{"formula": "tetragonal Ca1 F2 H2 Rb2", "sg": "I4/mmm", "xc": "r²SCAN", "conventional cell volume [Å³]": 275.4, "number of atoms in the cell": 14, "volume per atom [Å³]": 19.67}
{"formula": "orthorhombic C3 U1 Zr2", "sg": "Immm", "xc": "r²SCAN", "conventional cell volume (12 atoms) [Å³]": 166.0, "volume per atom [Å³]": 13.83}
{"formula": "cubic Co1 Ir1", "sg": "Pm3̄m", "xc": "GGA-PBEsol", "remark": "not the ground state", "conventional cell volume (2 atoms) [Å³]": 24.69}
{"formula": "rhombohedral ordered Si₀.₅Sn₀.₅", "sg": "R3̄m", "xc": "vdW-DF-cx", "conventional cell volume (hexagonal axes, 12 atoms) [Å³]": 323.8, "volume per atom [Å³]": 26.98}
{"formula": "SnGeGaSb3S8", "sg": "Pm", "xc": "PBE+D3(BJ)", "conventional cell volume [Å³]": 331.9, "number of atoms in the cell": 14}
{"formula": "V6PdAl", "sg": "Pm-3", "xc": "r²SCAN", "conventional cell volume (8 atoms) [Å³]": 110.5}
{"formula": "hexagonal Ni1 P1", "sg": "P6₃/mmc", "xc": "GGA-PBEsol", "conventional cell volume (4 atoms) [Å³]": 48.39}
{"formula": "LaYRu2Si2", "sg": "P4mm", "xc": "r²SCAN", "conventional cell volume (6 atoms) [Å³]": 122.7}
{"formula": "triclinic C₉H₈BrNS", "sg": "P1̄", "xc": "PET-OMat-S+D3(BJ) (machine-learned potential)", "remark": "doubtful: the cell's symmetry or starting geometry may have kept it from a lower structure", "conventional cell volume (Z = 2) [Å³]": 457.0}
{"formula": "monoclinic Ge1 In2 Se2", "sg": "P2₁/m", "xc": "r²SCAN+rVV10", "conventional cell volume [Å³]": 293.3, "number of atoms in the cell": 10}
{"formula": "monoclinic Al5 Te6", "sg": "C2/m", "xc": "GGA-PBEsol", "conventional cell volume (Z = 2) [Å³]": 555.3, "volume per atom [Å³]": 25.24}
{"formula": "monoclinic ordered Hf₀.₅Ti₀.₅O₂", "sg": "P2₁/c", "xc": "DFT-LDA", "conventional cell volume (12 atoms) [Å³]": 132.9}